Computed values

1. Pb2HgTe3 (P-3m1): DFT-LDA ΔEf -0.2 eV/atom
2. ilmenite-type MgGeO3 (R-3): SCAN (remark: doubtful: it includes the strain energy of another functional's geometry) ΔEf -2.4 eV/atom [measured: MgGeO3 (phase not stated): formation enthalpy -1208.3 kJ/mol (298 K)]
3. BiCl3 (Pnma): r²SCAN+rVV10 ΔEf -1.2 eV/atom [measured: BiCl3 (phase not stated): formation enthalpy -379.1 kJ/mol (298 K)]
4. orthorhombic Ga2Ca5As6 (Pbam): r²SCAN ΔEf -1.1 eV/atom
5. layered NbLiO2: r²SCAN ΔEf -2.6 eV/atom
6. orthorhombic Li4CsBrCl4 (Amm2): r²SCAN ΔEf -2.0 eV/atom
7. monoclinic WHfLa2O8 (C2): HSE ΔEf -3.2 eV/atom
8. GaN: GGA-PBE ΔEf -0.4 eV/atom [measured: formation enthalpy -37.7 kcal/mol (standard heat of formation extracted from N2 equilibrium pressure curve, equilibrium N2 pressure)]
9. rhombohedral NiCaO2 (R-3m): r²SCAN+U ΔEf -2.2 eV/atom
10. orthorhombic AlLa2SiH3 (Amm2): r²SCAN ΔEf -0.7 eV/atom
11. rhombohedral W4Ta (R-3m): GGA-PBE ΔEf -0.1 eV/atom
12. tetragonal TaZr2CN2 (I4/mmm): r²SCAN ΔEf -1.5 eV/atom